Simulation summary

crystal	space group	method	calculated band gap [eV]
C₈H₁₃F₂N₃O₃S	P2₁	HSE	4.12